Task: estimate the DFT (PBEsol) result for AgGeSiP3 (space group P1).
Answer: volume of the unit cell (Z = 1) 119.0 Å³ and volume per atom 19.84 Å³